First-principles data

TiTe3O8 (Ia-3) by r2SCAN meta-GGA → C_V,m at 50 K 44 J/(mol K), C_V,m at 100 K 103 J/(mol K), C_V,m at 200 K 187 J/(mol K), C_V,m at 298 K 230 J/(mol K), C_V,m at 600 K 277 J/(mol K), C_V,m at 1000 K 290 J/(mol K)
SiTe (Cmc2₁, No. 36) by r2SCAN+D4, harmonic → ratio of the frequencies just above and just below the lowest phonon gap in r2SCAN (1 for a gapless spectrum) 1.06, zero-point energy (r2SCAN) 38.9 meV atom⁻¹, DFT (r2SCAN) vibrational entropy at T = 298 K 68.8 J/(mol K)
Ru₂NiAl₃ (P4/mmm, No. 123), fixed Fe₂NiAl₃ cell by PBEsol+DMFT → Sommerfeld parameter γ 6.624 mJ/(mol K²)
Al2Sn2O5 (P2/c) by PET-MAD, harmonic, on a structure that the potential relaxed and DFT didn't → upper edge divided by lower edge of the lowest-frequency gap in the phonon spectrum computed with a machine-learning force field (1 without a gap) 1, vibrational zero-point energy calculated with a machine learning force field 71.3 meV atom⁻¹, vibrational entropy at 298 K from a machine-learning potential 164.7 J/(mol K)
Sb₂As₃Se₉ (P2₁/c, No. 14) by r2SCAN+rVV10, harmonic, at constant volume → harmonic heat capacity at 298 K by r2SCAN 333 J/(mol K)
Zr₃Pd₄Zn₄ (Immm, No. 71) by r2SCAN meta-GGA → convex hull distance ΔE_hull 85 meV atom⁻¹, atomization energy per atom 4.10 eV per atom, total DOS at the Fermi energy 0.65 per eV per atom, bare Sommerfeld coefficient 16.9 mJ/(mol K²), ρ 8.86 g/cm³
Sc₄PdGaAl₂ (R-3m, No. 166) by r2SCAN meta-GGA → convex hull distance ΔE_hull 84 meV atom⁻¹, atomization energy per atom 4.37 eV per atom, total DOS at the Fermi energy 0.53 per eV per atom, bare Sommerfeld coefficient 10.08 mJ/(mol K²), ρ 4.50 g/cm³
Ti4Si3Ge (Cmmm) by PBEsol+DMFT → Sommerfeld parameter γ 11.648 mJ/(mol K²)
CaNi4Si6 (I-42m) by r2SCAN meta-GGA → convex hull distance ΔE_hull 143 meV atom⁻¹, atomization energy per atom 4.79 eV per atom, total DOS at the Fermi energy 0.32 per eV per atom, bare Sommerfeld coefficient 8.2 mJ/(mol K²), ρ 4.77 g/cm³
La3MnSe6 (Cmc21) by r2SCAN+rVV10 → convex hull distance ΔE_hull 112 meV atom⁻¹, atomization energy per atom 5.10 eV per atom, total DOS at the Fermi energy 0.45 per eV per atom, bare Sommerfeld coefficient 10.6 mJ/(mol K²), ρ 5.39 g/cm³
Sr₃HoRhO₆ (R-3c, No. 167) by r2SCAN meta-GGA → C_V,m at 50 K 41 J/(mol K), C_V,m at 100 K 109 J/(mol K), C_V,m at 200 K 190 J/(mol K), C_V,m at 298 K 228 J/(mol K), C_V,m at 600 K 261 J/(mol K), C_V,m at 1000 K 270 J/(mol K)
MgRhIrSi (F-43m, No. 216) by r2SCAN meta-GGA → convex hull distance ΔE_hull 38 meV atom⁻¹, atomization energy per atom 5.43 eV per atom, total DOS at the Fermi energy 0.33 per eV per atom, bare Sommerfeld coefficient 3.08 mJ/(mol K²), ρ 10.87 g/cm³, formation energy E_f calculated with spin–orbit coupling (SOC) -0.683 eV per atom
VCr₂ (I4/mmm, No. 139) by r2SCAN meta-GGA → entropy at 298.15 K 65.61 J/(mol K)
TiCr2AlC2 (P63/mmc) by PBEsol+DMFT → Sommerfeld parameter γ 24.282 mJ/(mol K²)
Y3InO6 (R-3) by r2SCAN, harmonic → DFT (r2SCAN) vibrational entropy at T = 298 K 202 J/(mol K), highest Γ-point phonon frequency without LO-TO splitting (r2SCAN) 614 cm⁻¹, softest unstable phonon frequency calculated with the r2SCAN functional (negative, or 0 if there is none) 0 cm⁻¹, r2SCAN wavenumber of the lowest Γ-point optical phonon (negative when imaginary) 98 cm⁻¹, mean phonon wavenumber at the r²SCAN level 319 cm⁻¹, zero-point energy (r2SCAN) 59.4 meV atom⁻¹
ScTi₅Co₆ (Immm, No. 71), (0 0 1) surface plane, t_film = 6.3 Å by PBEsol+DMFT → Sommerfeld parameter γ 34.25 mJ/(mol K²)
Ti₂Nb₂CN₃ (P4mm, No. 99), (1 1 0) surface plane, t_film = 6.5 Å by PBEsol+DMFT → Sommerfeld parameter γ 7.104 mJ/(mol K²)
FeNiGaAl (F-43m, No. 216) by r2SCAN meta-GGA → convex hull distance ΔE_hull 92 meV atom⁻¹, atomization energy per atom 4.25 eV per atom, total DOS at the Fermi energy 0.44 per eV per atom, bare Sommerfeld coefficient 4.16 mJ/(mol K²), ρ 7.30 g/cm³
V₂RhC (R3m, No. 160) by r2SCAN meta-GGA → convex hull distance ΔE_hull 28 meV atom⁻¹, atomization energy per atom 6.13 eV per atom, total DOS at the Fermi energy 0.66 per eV per atom, bare Sommerfeld coefficient 6.20 mJ/(mol K²), ρ 7.92 g/cm³
Sc2Mg2Ir4B (I4/mmm) by r2SCAN meta-GGA → convex hull distance ΔE_hull 76 meV atom⁻¹, atomization energy per atom 5.87 eV per atom, total DOS at the Fermi energy 0.24 per eV per atom, bare Sommerfeld coefficient 4.95 mJ/(mol K²), ρ 11.17 g/cm³, formation energy E_f calculated with spin–orbit coupling (SOC) -0.721 eV per atom
Li₄AgF₅ (R-3m, No. 166) by r2SCAN, quasi-harmonic to first order, at constant pressure, with the electrons' part, if any → heat capacity at constant pressure at 300 K (r2SCAN) 226 J/(mol K)
Ir2Si (Pnma) by r2SCAN meta-GGA → C_p(300 K) 70.2 J/(mol K), specific heat capacity at 300 K 0.170 kJ/(kg K), C_el 0.9 J/(mol K)
Mo2IrCo5 (Amm2) by PBEsol+DMFT → Sommerfeld parameter γ 36.136 mJ/(mol K²)
Co₇Ni₂Ir (C2/m, No. 12) by r2SCAN meta-GGA → convex hull distance ΔE_hull 58 meV atom⁻¹, atomization energy per atom 4.91 eV per atom, total DOS at the Fermi energy 0.98 per eV per atom, bare Sommerfeld coefficient 23.0 mJ/(mol K²), ρ 10.71 g/cm³, formation energy E_f calculated with spin–orbit coupling (SOC) 0.039 eV per atom
CaYPt4Si4 (P4mm) by r2SCAN meta-GGA → convex hull distance ΔE_hull 0.0 meV atom⁻¹, atomization energy per atom 5.85 eV per atom, total DOS at the Fermi energy 0.41 per eV per atom, bare Sommerfeld coefficient 9.8 mJ/(mol K²), ρ 9.82 g/cm³, formation energy E_f calculated with spin–orbit coupling (SOC) -1.080 eV per atom
AgHgSI (Pmma, No. 51) by r2SCAN+rVV10 → vibrational entropy at 50 K 56.4 J/(mol K), vibrational entropy at 100 K 103.2 J/(mol K), vibrational entropy at 200 K 162.0 J/(mol K), vibrational entropy at 298 K 199.2 J/(mol K), vibrational entropy at 600 K 267.2 J/(mol K), vibrational entropy at 1000 K 318.0 J/(mol K)
NbAg₃ (Fm-3m, No. 225) by PBEsol+DMFT → Sommerfeld parameter γ 4.660 mJ/(mol K²)
SrAu₂InAl (P4/nmm, No. 129) by r2SCAN meta-GGA → convex hull distance ΔE_hull 0.0 meV atom⁻¹, atomization energy per atom 3.61 eV per atom, total DOS at the Fermi energy 0.43 per eV per atom, bare Sommerfeld coefficient 5.10 mJ/(mol K²), ρ 9.04 g/cm³, formation energy E_f calculated with spin–orbit coupling (SOC) -0.704 eV per atom
Y₂Au₄Zn₃Al (P-4m2, No. 115) by r2SCAN meta-GGA → convex hull distance ΔE_hull 56 meV atom⁻¹, atomization energy per atom 3.60 eV per atom, total DOS at the Fermi energy 0.47 per eV per atom, bare Sommerfeld coefficient 11.0 mJ/(mol K²), ρ 10.2 g/cm³, formation energy E_f calculated with spin–orbit coupling (SOC) -0.627 eV per atom
SrAg₂Sb₂ (I4/mmm, No. 139) by r2SCAN+rVV10 → convex hull distance ΔE_hull 66 meV atom⁻¹, atomization energy per atom 3.23 eV per atom, total DOS at the Fermi energy 0.43 per eV per atom, bare Sommerfeld coefficient 5.10 mJ/(mol K²), ρ 6.97 g/cm³, formation energy E_f calculated with spin–orbit coupling (SOC) -0.455 eV per atom
CsIr₂Sb₂ (I4/mmm, No. 139) by r2SCAN+rVV10 → convex hull distance ΔE_hull 11 meV atom⁻¹, atomization energy per atom 4.68 eV per atom, total DOS at the Fermi energy 0.29 per eV per atom, bare Sommerfeld coefficient 3.35 mJ/(mol K²), ρ 9.26 g/cm³, formation energy E_f calculated with spin–orbit coupling (SOC) -0.346 eV per atom
Sr₃Ga₂As₄ (C2/c, No. 15) by r2SCAN+rVV10 → vibrational entropy at 50 K 44.1 J/(mol K), vibrational entropy at 100 K 130.5 J/(mol K), vibrational entropy at 200 K 260.1 J/(mol K), vibrational entropy at 298 K 343.8 J/(mol K), vibrational entropy at 600 K 497.7 J/(mol K), vibrational entropy at 1000 K 611.1 J/(mol K)